Computed values

* orthorhombic AgZn₂InS₄ (space group Pmn2₁), temperature: 900, bands: hse06, carriers: holes, doping: 19: perturbation theory (r²SCAN) electronic permittivity, as AMSET was given it 5.9
* chalcopyrite MgSnSb₂, temperature: 600, bands: hse06, carriers: holes, doping: 19: perturbation theory (r²SCAN) electronic permittivity, as AMSET was given it 11.9
* orthorhombic Ca₅Sb₂Te₂ (space group Cmce): perturbation theory (r²SCAN) electronic permittivity, as AMSET was given it 8.3
* monoclinic Ba₃GaN₃ (space group P2₁/c), temperature: 900, bands: hse06, carriers: electrons, doping: 19: perturbation theory (r²SCAN) electronic permittivity, as AMSET was given it 7.3
* monoclinic LaGaTe₂ (space group P2₁/m): perturbation theory (r²SCAN) electronic permittivity, as AMSET was given it 13.6
* orthorhombic CuSe₃Br (space group Pmna): perturbation theory (r²SCAN) electronic permittivity, as AMSET was given it 7.5
* hexagonal HgP₂ (space group P6₃/mmc), temperature: 600, bands: hse06, carriers: holes, doping: 21: perturbation theory (r²SCAN) electronic permittivity, as AMSET was given it 18.8
* tetragonal MgGa₂GeSb₄ (space group I4̄2m), temperature: 600, bands: hse06, carriers: electrons, doping: 19: perturbation theory (r²SCAN) electronic permittivity, as AMSET was given it 14.7